First-principles data

RhTiCa (space group P4/nmm, #129); r²SCAN; magnitude of the Ti quadrupole coupling constant 16.4 MHz; highest Ti NQR frequency 3.51 MHz; rhodium electric field gradient (Vzz) -7.31 ×10²¹ V/m²; electric field gradient asymmetry η at the rhodium nucleus 0.00
ZnGeTeO6 (space group P312, #149); r²SCAN; magnitude of the O quadrupole coupling constant 7.48 MHz; highest O NQR frequency 2.12 MHz
AlSc2 (space group I4/mmm, #139); r²SCAN; magnitude of the Al quadrupole coupling constant 7.33 MHz; highest Al NQR frequency 2.20 MHz
RuRh6Zn (space group P4/mmm); r²SCAN; magnitude of the Zn quadrupole coupling constant 2.98 MHz; highest Zn NQR frequency 0.893 MHz
HfTiZnAl (space group P4mm); r²SCAN; magnitude of the Ti quadrupole coupling constant 8.76 MHz; highest Ti NQR frequency 1.88 MHz; zinc electric field gradient (Vzz) -4.59 ×10²¹ V/m²; electric field gradient asymmetry η at the zinc nucleus 0.00; magnitude of the Zn quadrupole coupling constant 13.5 MHz; highest Zn NQR frequency 4.06 MHz
C21H16Cl2O (space group C2/c, #15); r²SCAN+rVV10; magnitude of the Cl quadrupole coupling constant 68.0 MHz; highest Cl NQR frequency 34.1 MHz
VMgP4O12 (space group C2/c, #15); r²SCAN+U; magnitude of the V quadrupole coupling constant 2.87 MHz; highest V NQR frequency 0.585 MHz
CaLa2SiN (space group P4/mmm); r²SCAN; magnitude of the La quadrupole coupling constant 144 MHz; highest La NQR frequency 30.8 MHz; silicon electric field gradient (Vzz) -1.07 ×10²¹ V/m²; electric field gradient asymmetry η at the silicon nucleus 0.00; nitrogen electric field gradient (Vzz) 2.12 ×10²¹ V/m²; electric field gradient asymmetry η at the nitrogen nucleus 0.00
Sc2ZnS (space group Cmcm); r²SCAN; magnitude of the S quadrupole coupling constant 4.15 MHz; highest S NQR frequency 2.13 MHz
wadeite-type HfK2Si3O9; r²SCAN; magnitude of the Hf quadrupole coupling constant 271 MHz; highest Hf NQR frequency 58.1 MHz; silicon electric field gradient (Vzz) 3.20 ×10²¹ V/m²; electric field gradient asymmetry η at the silicon nucleus 0.96
Bi2Ni2HfMg (space group I-42d, #122); r²SCAN; magnitude of the Hf quadrupole coupling constant 88.6 MHz; highest Hf NQR frequency 19.0 MHz; nickel electric field gradient (Vzz) 2.77 ×10²¹ V/m²; electric field gradient asymmetry η at the nickel nucleus 0.52; magnitude of the Ni quadrupole coupling constant 10.8 MHz; highest Ni NQR frequency 5.66 MHz
AlPd6Sc2 (space group R-3m, #166); r²SCAN; magnitude of the Pd quadrupole coupling constant 151 MHz; highest Pd NQR frequency 45.1 MHz; aluminum electric field gradient (Vzz) -2.86 ×10²¹ V/m²; electric field gradient asymmetry η at the aluminum nucleus 0.00; magnitude of the Al quadrupole coupling constant 10.1 MHz; highest Al NQR frequency 3.04 MHz
C7H14BiNO2S2 (space group P21, #4); r²SCAN+rVV10; magnitude of the Bi quadrupole coupling constant 593 MHz; highest Bi NQR frequency 95.3 MHz
Zn3NiLa (space group Cmcm, #63); r²SCAN; magnitude of the Ni quadrupole coupling constant 16.0 MHz; highest Ni NQR frequency 8.09 MHz
HfSrP2 (space group R3m, #160); r²SCAN; magnitude of the Hf quadrupole coupling constant 453 MHz; highest Hf NQR frequency 97.0 MHz
CaBi (space group P63/mmc); r²SCAN+rVV10; magnitude of the Bi quadrupole coupling constant 985 MHz; highest Bi NQR frequency 164 MHz
ZnCa2N2 (space group I4/mmm, #139); r²SCAN; magnitude of the Zn quadrupole coupling constant 62.5 MHz; highest Zn NQR frequency 18.8 MHz; nitrogen electric field gradient (Vzz) 3.40 ×10²¹ V/m²; electric field gradient asymmetry η at the nitrogen nucleus 0.00; magnitude of the N quadrupole coupling constant 1.68 MHz; highest N NQR frequency 1.26 MHz
Mn2CoO6 (space group Cmce, #64); r²SCAN+U+rVV10; magnitude of the Mn quadrupole coupling constant 18.2 MHz; highest Mn NQR frequency 5.47 MHz
FeY2LaCa (space group P4/mmm, #123); r²SCAN; magnitude of the La quadrupole coupling constant 18.2 MHz; highest La NQR frequency 3.61 MHz; yttrium electric field gradient (Vzz) -11.8 ×10²¹ V/m²; electric field gradient asymmetry η at the yttrium nucleus 0.03; iron electric field gradient (Vzz) -2.22 ×10²¹ V/m²; electric field gradient asymmetry η at the iron nucleus 0.27
BaSrPtSi (space group R3m); r²SCAN+rVV10; magnitude of the Sr quadrupole coupling constant 5.66 MHz; highest Sr NQR frequency 0.943 MHz; electric field gradient asymmetry η at the silicon nucleus 0.00
Cr2MnCuO6 (space group P1, #1); r²SCAN+U; magnitude of the Mn quadrupole coupling constant 19.7 MHz; highest Mn NQR frequency 5.75 MHz
InIrLa (space group Pnma, #62); r²SCAN; magnitude of the In quadrupole coupling constant 161 MHz; highest In NQR frequency 26.5 MHz
Al3CuSc2 (space group R-3m, #166); r²SCAN; magnitude of the Cu quadrupole coupling constant 8.20 MHz; highest Cu NQR frequency 4.10 MHz; aluminum electric field gradient (Vzz) 0.87 ×10²¹ V/m²; electric field gradient asymmetry η at the aluminum nucleus 0.63; magnitude of the Al quadrupole coupling constant 3.09 MHz; highest Al NQR frequency 0.868 MHz
PtBa6As2N (space group P21/c, #14); r²SCAN+rVV10; magnitude of the N quadrupole coupling constant 0.500 MHz; highest N NQR frequency 0.484 MHz
AlK3Sb2 (space group Ibam, #72); r²SCAN+rVV10; magnitude of the Sb quadrupole coupling constant 223 MHz; highest Sb NQR frequency 66.1 MHz
Li2SrMnCl6 (space group R3); r²SCAN+U; magnitude of the Mn quadrupole coupling constant 1.67 MHz; highest Mn NQR frequency 0.500 MHz
ZnCd2PbF8 (space group P2/m, #10); r²SCAN; magnitude of the Zn quadrupole coupling constant 4.25 MHz; highest Zn NQR frequency 1.21 MHz
VMnS3 (space group P21/m, #11); r²SCAN; magnitude of the V quadrupole coupling constant 2.51 MHz; highest V NQR frequency 0.519 MHz
KNa2LaBr6 (space group R3); r²SCAN+rVV10; magnitude of the La quadrupole coupling constant 5.77 MHz; highest La NQR frequency 1.24 MHz
C15H10BBrF2N2 (space group P-1); r²SCAN+rVV10; magnitude of the Br quadrupole coupling constant 545 MHz; highest Br NQR frequency 273 MHz
KAg2SbS4 (space group I-42m); r²SCAN+rVV10; magnitude of the S quadrupole coupling constant 29.6 MHz; highest S NQR frequency 15.6 MHz
PaK6O6 (space group R-3, #148); r²SCAN; magnitude of the O quadrupole coupling constant 2.91 MHz; highest O NQR frequency 0.868 MHz